Crystal; Symmetry; Method; r2SCAN superconducting critical temperature from the anisotropic Eliashberg equations [K]
Sc6AsSe5; C2/m; anisotropic Eliashberg theory in r2SCAN; 0.5